## zinc-blende ZnSe in F-43m, interstitial Ti
DD-RSH-CAM results
remark: further charges may be stable
E_CBM - E(3+/2+): 2.65 eV
E(2+/1+) - E_VBM: 2.30 eV

## orthorhombic Al3 Ga1 N4 in Pmn21, No. 31, N self-interstitial (N_i)
r2SCAN with HSE06 band edges results
remark: further charges may be stable
E_CBM - E(2+/1+): 4.49 eV
E(1+/0) - E_VBM: 2.25 eV
E_CBM - E(1+/0): 2.72 eV
E(0/1−) - E_VBM: 2.58 eV
E_CBM - E(0/1−): 2.39 eV

## NaBa3TaO6 in R-3c, N on O's site
r2SCAN with HSE06 band edges results
remark: further charges may be stable
E_CBM - E(3+/2+): 4.50 eV

## orthorhombic Al1 La3 O6 in Cmc21, No. 36, Fe-for-Al substitution (Fe_Al)
r2SCAN with HSE06 band edges results
remark: further charges may be stable; Its formation energy is below zero at every Fermi level, so either the crystal takes up this defect in bulk, or a competing phase that would limit it isn't listed
E_CBM - E(3+/2+): 5.35 eV
E(2+/1+) - E_VBM: 1.09 eV
E_CBM - E(2+/1+): 4.71 eV
E(1+/0) - E_VBM: 1.41 eV
E_CBM - E(1+/0): 4.39 eV